Computed values

Formula; Symmetry; Theory; Mean electron effective mass [m_e]
Cs₂O₈IBr; I-4m2; r2SCAN; 0.78